Computed values

- AgCuIn₂Te₂Se₂ (#5): r2SCAN+SOC (remark: The undoped crystal's own electrons and holes change the coefficient by 10 μV/K or more up to 10¹⁸ per cm³ at 300 K, up to 10¹⁹ at 600 K and up to 10²⁰ at 900 K, and the second set's often at heavier doping and lower temperature too. Those values, of which some even have their sign reversed, hang on the gap, and on giving electrons and holes the same relaxation time. r2SCAN usually makes a gap too narrow. HSE06 gives these bands a gap of 0.65 eV) undoped Seebeck coefficient (300 K) -208 μV/K, undoped Seebeck coefficient (600 K) -123 μV/K, undoped Seebeck coefficient (900 K) -98 μV/K
- Ca₂CuZn₂P₃ (#194): r2SCAN+SOC (remark: The undoped crystal's own electrons and holes change the coefficient by 10 μV/K or more up to 10¹⁹ per cm³ at 600 K and up to 10¹⁹ at 900 K, and the second set's often at heavier doping and lower temperature too. Those values hang on the gap, and on giving electrons and holes the same relaxation time. r2SCAN usually makes a gap too narrow. HSE06 gives these bands a gap of 0.88 eV) undoped Seebeck coefficient (a, 300 K) 347 μV/K, undoped Seebeck coefficient (a, 600 K) 152 μV/K, undoped Seebeck coefficient (a, 900 K) 97 μV/K
- B1 lanthanum phosphide: r2SCAN+SOC (remark: The undoped crystal's own electrons and holes change the coefficient by 10 μV/K or more up to 10¹⁹ per cm³ at 300 K, up to 10²⁰ at 600 K and up to 10²⁰ at 900 K, and the second set's often at heavier doping and lower temperature too. Those values, of which some even have their sign reversed, hang on the gap, and on giving electrons and holes the same relaxation time. r2SCAN usually makes a gap too narrow. HSE06 gives these bands a gap of 0.07 eV) undoped Seebeck coefficient (300 K) -111 μV/K, undoped Seebeck coefficient (600 K) -66 μV/K, undoped Seebeck coefficient (900 K) -35 μV/K
- TbAgSe₂ (#109): r2SCAN+SOC (remark: The undoped crystal's own electrons and holes change the coefficient by 10 μV/K or more up to 10¹⁸ per cm³ at 900 K, and the second set's often at heavier doping and lower temperature too. Those values hang on the gap, and on giving electrons and holes the same relaxation time. r2SCAN usually makes a gap too narrow. In the DFT code and without spin-orbit coupling, HSE06 gives these bands a gap of 1.43 eV) undoped Seebeck coefficient (a, 600 K) 59 μV/K, undoped Seebeck coefficient (a, 900 K) 122 μV/K, undoped Seebeck coefficient (c, 600 K) -843 μV/K, undoped Seebeck coefficient (c, 900 K) -602 μV/K
- Na₂CS₃ (sodium trithiocarbonate) (#15): r2SCAN+SOC undoped Seebeck coefficient (best conducting, 900 K) -49 μV/K, undoped Seebeck coefficient (second, 900 K) -237 μV/K, undoped Seebeck coefficient (third, 900 K) -854 μV/K
- 3R-tungsten diselenide: HSE06+SOC undoped Seebeck coefficient (900 K) -113 μV/K
- Fe₃Al₂Si₃ (#2): r2SCAN+SOC (remark: The undoped crystal's own electrons and holes change the coefficient by 10 μV/K or more up to 10¹⁹ per cm³ at 600 K and up to 10²⁰ at 900 K, and the second set's often at heavier doping and lower temperature too. Those values hang on the gap, and on giving electrons and holes the same relaxation time. HSE06 gives these bands a gap of 1.00 eV) undoped Seebeck coefficient (300 K) 487 μV/K, undoped Seebeck coefficient (600 K) 286 μV/K, undoped Seebeck coefficient (900 K) 191 μV/K
- chalcopyrite cadmium germanium arsenide (#122): HSE06+SOC undoped Seebeck coefficient (300 K) -569 μV/K, undoped Seebeck coefficient (600 K) -325 μV/K, undoped Seebeck coefficient (900 K) -220 μV/K
- CuH (copper hydride) (#186): r2SCAN+SOC (remark: The undoped crystal's own electrons and holes change the coefficient by 10 μV/K or more up to 10¹⁸ per cm³ at 600 K and up to 10¹⁹ at 900 K, and the second set's often at heavier doping and lower temperature too. Those values hang on the gap, and on giving electrons and holes the same relaxation time. r2SCAN usually makes a gap too narrow. HSE06 gives these bands a gap of 1.46 eV) undoped Seebeck coefficient (a, 600 K) 519 μV/K, undoped Seebeck coefficient (a, 900 K) 381 μV/K, undoped Seebeck coefficient (c, 600 K) -324 μV/K, undoped Seebeck coefficient (c, 900 K) -233 μV/K
- SmTe₂ (samarium ditelluride) (#129): r2SCAN+SOC (remark: The undoped crystal's own electrons and holes change the coefficient by 10 μV/K or more up to 10²⁰ per cm³ at 300 K, up to 10²¹ at 600 K and up to 10²¹ at 900 K, and the second set's often at heavier doping and lower temperature too. Those values hang on the overlap, and on giving electrons and holes the same relaxation time. r2SCAN can close a real gap) undoped Seebeck coefficient (300 K) 1 μV/K, undoped Seebeck coefficient (600 K) 2 μV/K, undoped Seebeck coefficient (900 K) 2 μV/K
- BaCaSi (#62): r2SCAN+SOC (remark: The undoped crystal's own electrons and holes change the coefficient by 10 μV/K or more up to 10¹⁹ per cm³ at 600 K and up to 10²⁰ at 900 K, and the second set's often at heavier doping and lower temperature too. Those values, of which some even have their sign reversed, hang on the gap, and on giving electrons and holes the same relaxation time. r2SCAN usually makes a gap too narrow. HSE06 gives these bands a gap of 0.68 eV) undoped Seebeck coefficient (a, 300 K) -208 μV/K, undoped Seebeck coefficient (a, 600 K) -75 μV/K, undoped Seebeck coefficient (b, 300 K) -339 μV/K, undoped Seebeck coefficient (b, 600 K) -233 μV/K, undoped Seebeck coefficient (b, 900 K) -191 μV/K
- BaSn (#63): r2SCAN+SOC (remark: The undoped crystal's own electrons and holes change the coefficient by 10 μV/K or more up to 10²⁰ per cm³ at 300 K, up to 10²⁰ at 600 K and up to 10²¹ at 900 K, and the second set's often at heavier doping and lower temperature too. Those values, of which some even have their sign reversed, hang on the overlap, and on giving electrons and holes the same relaxation time. r2SCAN can close a real gap. HSE06 gives these bands no gap) undoped Seebeck coefficient (c, 300 K) -3 μV/K, undoped Seebeck coefficient (c, 600 K) -7 μV/K, undoped Seebeck coefficient (c, 900 K) -19 μV/K
- K2Cu2GeS4 (P2/c): r2SCAN+SOC undoped Seebeck coefficient (best conducting, 900 K) -852 μV/K, undoped Seebeck coefficient (second, 900 K) -589 μV/K
- TaRhGe (#62): HSE06+SOC undoped Seebeck coefficient (300 K) 15 μV/K, undoped Seebeck coefficient (600 K) 12 μV/K, undoped Seebeck coefficient (900 K) 7 μV/K
- Sr₂CaP₂ (#36): r2SCAN+SOC undoped Seebeck coefficient (900 K) -458 μV/K
- Ag₂MgSnS₄ (#82): r2SCAN+SOC (remark: The undoped crystal's own electrons and holes change the coefficient by 10 μV/K or more up to 10¹⁸ per cm³ at 900 K, and the second set's often at heavier doping and lower temperature too. Those values hang on the gap, and on giving electrons and holes the same relaxation time. r2SCAN usually makes a gap too narrow. HSE06 gives these bands a gap of 1.94 eV) undoped Seebeck coefficient (900 K) -563 μV/K